Computed values

DFT (r2SCAN) run on Ca2Pd3P4 (I4/mmm) finished: lightness in the CIE L*a*b* color space = 80, a* value = 2, CIELAB b* (+ yellow, − blue) = 15, CIE 1976 a,b chroma = 15